DFT results

[HSE06] a-Hf0.3333O0.6667, indium-for-hafnium substitution, averaged over sites (remark: this method failed its lab check; a learned potential made the glass): acceptor level (0/-) above E_v = 0.84 eV, acceptor level (0/-) below E_c = 4.78 eV, double acceptor level (-/2-) above E_v = 4.85 eV, double acceptor level (-/2-) below E_c = 0.77 eV, triple acceptor level (2-/3-) above E_v = 3.95 eV, triple acceptor level (2-/3-) below E_c = 1.66 eV
[r2SCAN with HSE06 band edges] calcium vanadium nitride (Ca3VN3) in Cmcm, No. 63, calcium vacancy, 4c position, (x, y, z) = (0, 0.11, 0.25), growth chemical potentials minimizing the defect's E_form (remark: further charges may be stable): E_f(q = -1, E_F = E_VBM) = 3.55 eV, E_f(q = -2, E_F = E_VBM) = 4.49 eV
[r2SCAN] Lu3BC3 in Cmcm: wavelength of the reflectance dip = 420 nm, R_min at the reflectivity dip = 28 %
[r2SCAN+rVV10] indium gallium uranium chloride (InGa2UCl8) in P2/m, No. 10: enthalpy of formation = -1.39 eV atom⁻¹